evGW@r2SCAN predicts that elemental silicon (Si) (space group C2/m, monoclinic) (+3.6% equibiaxial strain in (010), other strain components zero) has a calculated energy gap of 1.28 eV. In the lab, unstrained Si (Fd-3m) shows a band gap of 1.1 eV (bulk).